First-principles data

## BaLu₂S₄ (Pnma)
DFT (r2SCAN) results
constant-volume heat capacity at 50 K: 51.8 J/(mol K)
constant-volume heat capacity at 100 K: 106.4 J/(mol K)
constant-volume heat capacity at 200 K: 150.5 J/(mol K)
constant-volume heat capacity at 298 K: 163.1 J/(mol K)
constant-volume heat capacity at 600 K: 171.5 J/(mol K)
constant-volume heat capacity at 1000 K: 173.6 J/(mol K)

## AlNi₂Si₃ (C222₁)
DFT (r2SCAN) results
ΔE_hull: 59 meV per atom
crystal binding energy relative to isolated atoms: 4.90 eV atom⁻¹
DOS at the Fermi level: 0.16 per eV per atom
unrenormalised electronic heat capacity coefficient: 2.28 mJ/(mol K²)
density: 4.90 g/cm³

## EuAl2AmO6 (Imm2)
DFT (r2SCAN) results
ΔE_hull: 8 meV per atom
crystal binding energy relative to isolated atoms: 6.17 eV atom⁻¹
DOS at the Fermi level: 0.61 per eV per atom
unrenormalised electronic heat capacity coefficient: 14.3 mJ/(mol K²)
density: 8.66 g/cm³
E_form (SOC): -3.327 eV atom⁻¹

## Cu₄Hg₂Sn (Cmcm)
a learned potential, quasi-harmonic to first order, at constant pressure, without any electrons' part, on a structure that the potential relaxed and DFT didn't results
molar heat capacity C_p at 300 K using a machine-learning force field: 174.3 J/(mol K)